DFT results

Compound; Symmetry; Method; Result
Mg12Be12Al3Si22P47; P1; LAK; unit cell volume (96 atoms) 1835 Å³
Fe₄PtPd; F-43m, cubic; r2SCAN+rVV10; "unit cell volume 309.5 Å³; number of formula units Z 4"
H₂InI₂Br₃; P1, triclinic; HSE06+D3(BJ); "unit cell volume 245.9 Å³; number of atoms in the cell 8"
InBSb₂; R3m, rhombohedral; SevenNet-l3i5 (machine-learned potential); "unit cell volume (hexagonal axes) 585.9 Å³; number of formula units Z 6; volume per atom 24.41 Å³"
Al4Ge3O12; P21212; r2SCAN meta-GGA; "unit cell volume 370.1 Å³; number of formula units Z 2"
PdAg₃; P-6m2, hexagonal; DFT-LDA; "unit cell volume 62.26 Å³; number of atoms in the cell 4"
LaZr3N4; Pm-3m; DFT (PBEsol); "unit cell volume 106.3 Å³; number of atoms in the cell 8; volume per atom 13.29 Å³"
Ba₃CuGe₅; P-62m, hexagonal; r2SCAN+rVV10; unit cell volume (Z = 1) 238.5 Å³
ZrNbAg₆; Amm2, orthorhombic; DFT (PBEsol); unit cell volume (Z = 6) 842.4 Å³
CdZn₃S₃Te; P3m1, trigonal; PET-OMAD-S+D3(BJ) (machine-learned potential); "unit cell volume 173.0 Å³; number of formula units Z 1; volume per atom 21.63 Å³"
WCl₄; C2/m, monoclinic; LAK; "unit cell volume 480.2 Å³; number of atoms in the cell 20"
Au₅InAl₄; P4/mmm, tetragonal; HSE06 hybrid DFT; "unit cell volume 173.9 Å³; number of formula units Z 1"
MoSeTe; P-3m1, trigonal; r2SCAN+D3(BJ); "unit cell volume 274.2 Å³; number of atoms in the cell 12; volume per atom 22.85 Å³"
NaPdF5; C2/c; r2SCAN meta-GGA; unit cell volume (Z = 4) 394.8 Å³
W₂Au; C2/m, monoclinic; r2SCAN+rVV10; "unit cell volume 195.0 Å³; number of formula units Z 4; volume per atom 16.25 Å³"
TaTe4; P4/ncc; r2SCAN+rVV10; "unit cell volume 1776 Å³; number of atoms in the cell 60; volume per atom 29.60 Å³"